Simulation summary

[r2SCAN+rVV10 with HSE06 band edges] La3Au3Bi4 (I-43d), La vacancy: no. of unpaired electrons for defect charge 0 = 1, no. of unpaired electrons for defect charge -1 = 0.00, no. of unpaired electrons for defect charge -2 = 1, no. of unpaired electrons for defect charge -3 = 0.00